{"formula": "KHCl2", "sg": "P6_3/mmc, #194", "xc": "HSE06", "calculated band gap [eV]": 6.33}